DFT results

According to r²SCAN, Ba$_2$Au$_4$Zn$_3$Ge (barium gold zinc germanide) (P-4m2, #115) has an absorption cross section per unit volume of a small sphere in water from 400 to 700 nm of 20 μm²/μm³ and an absorption cross section per unit volume of a small sphere in water from 700 to 1350 nm of 4.3 μm²/μm³.

According to r²SCAN, Sc$_4$AuS$_2$ (scandium gold sulfide) (Cmcm, #63) has an absorption cross section per unit volume of a small sphere in water from 400 to 700 nm of 25 μm²/μm³ and an absorption cross section per unit volume of a small sphere in water from 700 to 1350 nm of 7.2 μm²/μm³.

According to r²SCAN, the Pd-In-Ga compound Pd$_6$InGa (P4/mmm, #123) has an absorption cross section per unit volume of a small sphere in water from 400 to 700 nm of 15 μm²/μm³ and an absorption cross section per unit volume of a small sphere in water from 700 to 1350 nm of 4.5 μm²/μm³.

At the r²SCAN level, the Ru-Rh compound RuRh (P-3m1, #164) shows an absorption cross section per unit volume of a small sphere in water from 400 to 700 nm of 5.9 μm²/μm³ and an absorption cross section per unit volume of a small sphere in water from 700 to 1350 nm of 2.3 μm²/μm³.

According to r²SCAN, the Y-Pt-Cu compound Y$_3$Pt$_7$Cu$_2$ (R-3m, #166) has an absorption cross section per unit volume of a small sphere in water from 400 to 700 nm of 14 μm²/μm³ and an absorption cross section per unit volume of a small sphere in water from 700 to 1350 nm of 4.1 μm²/μm³.

According to r²SCAN+rVV10, SnTeSe$_4$ (P2/m, #10) has an absorption cross section per unit volume of a small sphere in water from 400 to 700 nm of 6.7 μm²/μm³ and an absorption cross section per unit volume of a small sphere in water from 700 to 1350 nm of 1.9 μm²/μm³.

According to r²SCAN, Sc$_5$CP$_2$ (Pbam, #55) has an absorption cross section per unit volume of a small sphere in water from 400 to 700 nm of 14 μm²/μm³ and an absorption cross section per unit volume of a small sphere in water from 700 to 1350 nm of 9.1 μm²/μm³.

At the r²SCAN level, NbSb (niobium antimonide) (P2$_1$3, #198) shows an absorption cross section per unit volume of a small sphere in water from 400 to 700 nm of 12 μm²/μm³ and an absorption cross section per unit volume of a small sphere in water from 700 to 1350 nm of 6.3 μm²/μm³.

At the r²SCAN level, the La-Pd-Cu-Al compound LaPdCuAl$_2$ (P4/nmm, #129) shows an absorption cross section per unit volume of a small sphere in water from 400 to 700 nm of 25 μm²/μm³ and an absorption cross section per unit volume of a small sphere in water from 700 to 1350 nm of 5.7 μm²/μm³.

At the r²SCAN level, the Zr-Al-Sn compound Zr$_5$AlSn$_3$ (P6$_3$/mcm, #193) shows an absorption cross section per unit volume of a small sphere in water from 400 to 700 nm of 15 μm²/μm³ and an absorption cross section per unit volume of a small sphere in water from 700 to 1350 nm of 5.4 μm²/μm³.

At the r²SCAN level, Sr2PdIn2 (C2/m) shows an absorption cross section per unit volume of a small sphere in water from 400 to 700 nm of 33 μm²/μm³ and an absorption cross section per unit volume of a small sphere in water from 700 to 1350 nm of 5.7 μm²/μm³.

At the r²SCAN level, L21 Ni$_2$FeAl shows an absorption cross section per unit volume of a small sphere in water from 400 to 700 nm of 14 μm²/μm³ and an absorption cross section per unit volume of a small sphere in water from 700 to 1350 nm of 9.1 μm²/μm³.

According to r²SCAN, the La-Ti-Ir-Al compound LaTiIr$_2$Al (I-4m2, #119) has an absorption cross section per unit volume of a small sphere in water from 400 to 700 nm of 12 μm²/μm³ and an absorption cross section per unit volume of a small sphere in water from 700 to 1350 nm of 6.0 μm²/μm³.

According to r²SCAN, CaLaAg$_4$Si$_4$ (calcium lanthanum silver silicide) (P4/mmm, #123) has an absorption cross section per unit volume of a small sphere in water from 400 to 700 nm of 16 μm²/μm³ and an absorption cross section per unit volume of a small sphere in water from 700 to 1350 nm of 8.7 μm²/μm³.

According to r²SCAN+rVV10, Y$_2$InS (yttrium indium sulfide) (R-3m, #166) has an absorption cross section per unit volume of a small sphere in water from 400 to 700 nm of 25 μm²/μm³ and an absorption cross section per unit volume of a small sphere in water from 700 to 1350 nm of 5.9 μm²/μm³.

According to r²SCAN, K$_2$PtPaO$_6$ (potassium platinum protactinium oxide) (Fm-3m, #225) has an absorption cross section per unit volume of a small sphere in water from 400 to 700 nm of 0.87 μm²/μm³ and an absorption cross section per unit volume of a small sphere in water from 700 to 1350 nm of 5.6 μm²/μm³.

At the r²SCAN+rVV10 level, germanium(II) sulfide (GeS) (Pmma, #51) shows an absorption cross section per unit volume of a small sphere in water from 400 to 700 nm of 6.4 μm²/μm³ and an absorption cross section per unit volume of a small sphere in water from 700 to 1350 nm of 4.3 μm²/μm³.

At the r²SCAN level, CaRhGe3 (I4mm) shows an absorption cross section per unit volume of a small sphere in water from 400 to 700 nm of 17 μm²/μm³ and an absorption cross section per unit volume of a small sphere in water from 700 to 1350 nm of 3.8 μm²/μm³.

At the r²SCAN level, the Y-Pt-In compound Y$_8$PtIn$_2$ (C2/m, #12) shows an absorption cross section per unit volume of a small sphere in water from 400 to 700 nm of 22 μm²/μm³ and an absorption cross section per unit volume of a small sphere in water from 700 to 1350 nm of 5.4 μm²/μm³.

According to r²SCAN, ScPt$_7$P$_2$ (scandium platinum phosphide) (I4/mmm, #139) has an absorption cross section per unit volume of a small sphere in water from 400 to 700 nm of 11 μm²/μm³ and an absorption cross section per unit volume of a small sphere in water from 700 to 1350 nm of 4.6 μm²/μm³.

According to r²SCAN, PdAl$_4$Si (palladium aluminum silicide) (R-3m, #166) has an absorption cross section per unit volume of a small sphere in water from 400 to 700 nm of 12 μm²/μm³ and an absorption cross section per unit volume of a small sphere in water from 700 to 1350 nm of 5.0 μm²/μm³.

At the r²SCAN+rVV10 level, In4Sn3Bi2 (C2/m) shows an absorption cross section per unit volume of a small sphere in water from 400 to 700 nm of 7.4 μm²/μm³ and an absorption cross section per unit volume of a small sphere in water from 700 to 1350 nm of 1.8 μm²/μm³.

At the r²SCAN level, TaCo2Pd (P4/mmm) shows an absorption cross section per unit volume of a small sphere in water from 400 to 700 nm of 6.4 μm²/μm³ and an absorption cross section per unit volume of a small sphere in water from 700 to 1350 nm of 1.8 μm²/μm³.

According to r²SCAN, BaPdSi$_2$ (barium palladium silicide) (Cmcm, #63) has an absorption cross section per unit volume of a small sphere in water from 400 to 700 nm of 22 μm²/μm³ and an absorption cross section per unit volume of a small sphere in water from 700 to 1350 nm of 8.8 μm²/μm³.